Computed values

Task: estimate the r2SCAN result for Sr3Ca2Ag4 in C2/m.
Answer: elastic constant (C11) 33.0 GPa, elastic constant (C12) 23.4 GPa, elastic constant (C13) 18.1 GPa, elastic constant (C22) 44.0 GPa, elastic constant (C23) 27.2 GPa and elastic constant (C33) 33.8 GPa

Q: What does r2SCAN give for ZrRhZn4 in F-43m?
A: The plasma frequency is 1.75 eV, the rms Fermi velocity is 1.25 ×10⁵ m/s, the resistivity times mean free path is 21.6 ×10⁻¹⁶ Ω m² and the spin polarisation of current is 100 %.

Q: What does HSE06 give for Mg3MoO6 in R3?
A: The theoretical least direct gap is 4.02 eV.

Q: What does HSE06+D3 give for n = 2 Ruddlesden–Popper Sr3Ti2O7?
A: The theoretical least direct gap is 3.80 eV.

Q: What does r2SCAN+U give for CuPdO2 in I4122 (temperature: 300) (remark: without scattering by spins)?
A: The lattice thermal conductivity in its best direction at 300 K by the Boltzmann equation in r2SCAN+U is 62.71 W/(m K), the mean lattice thermal conductivity with one isotope of each element at 300 K by the Boltzmann equation in r2SCAN+U is 65.57 W/(m K), the lattice thermal conductivity along a at 300 K by the Boltzmann equation in r2SCAN+U is 62.71 W/(m K), the lattice thermal conductivity along b at 300 K by the Boltzmann equation in r2SCAN+U is 62.71 W/(m K) and the lattice thermal conductivity along c at 300 K by the Boltzmann equation in r2SCAN+U is 59.44 W/(m K).

Q: What does HSEsol give for Sr7Ga16PoTe16Se16 in P2?
A: The volume is 29.4 Å³ per atom.

Q: What does PBEsol give for Na3AlF6 in P21/c?
A: The static permittivity is 6.9.
When it is measured, the static permittivity is 8.1 (cryolite).

Task: estimate the r2SCAN+rVV10 result for tetragonal Pt2Si(112) on a tetragonal BaTiO3(110) substrate.
Answer: shortest distance across 1.71 Å and interface dipole 1.68 eV

Task: estimate the r2SCAN shifted to the HSE06 gap + SOC result for AlGeTe3 in P-31m.
Answer: theoretical onset above band gap 0.30 eV, onset of direct absorption at 10 per μm 2.01 eV, direct absorption at 589 nm 13 per μm and efficiency of an ideal solar cell 0.5 μm thick by direct absorption 23.3 %

Task: estimate the r2SCAN result for Mg2Ag3Ga in P2/m.
Answer: elastic constant (C46) 0.1 GPa

Task: estimate the a dielectric-dependent hybrid + SOC result for PbZrO3/BaGeO3 on NdScO3(001).
Answer: hole barrier from the first layer into the second 0.761 eV, theoretical first layer's gap 3.316 eV and theoretical second layer's gap 1.828 eV

Task: estimate the r2SCAN result for the (11-1) surface of CuGaSeS in Cc (ending in Cu over S and Cu, from the bulk band edges).
Answer: surface ionization energy 5.07 eV